Computed values

Lu3Zr (Pm-3m) by DFT (r2SCAN) => E_f 0.1 eV atom⁻¹
La6Ir3Ge (lanthanum iridium germanide) (P2_1/m) by DFT (r2SCAN) => E_f -0.8 eV atom⁻¹
InGa2P3 (indium gallium phosphide) (Cc) by DFT (r2SCAN) => E_f -0.5 eV atom⁻¹
Be2SeTe (I-42d) by HSE06+D3 => E_f -0.7 eV atom⁻¹
Sr7In3O2 (strontium indium oxide) (Cmmm) by DFT (r2SCAN) => E_f -1.3 eV atom⁻¹
CaMgSi (calcium magnesium silicide) (P2_1/m) by DFT (r2SCAN) => E_f -0.5 eV atom⁻¹
PdC (palladium carbide) (Cmcm) by r2SCAN+rVV10 => E_f 0.6 eV atom⁻¹
Hf2VPd4As4 (hafnium vanadium palladium arsenide) (Pm) by DFT (r2SCAN) => E_f -0.7 eV atom⁻¹